Simulation summary

When HfSSe [P3m1, no. 156] is calculated with MACE-MPA-0+D3(BJ) (machine-learned potential), the conventional cell volume is 68.22 Å³, the number of atoms in the cell is 3 and the volume per atom is 22.74 Å³.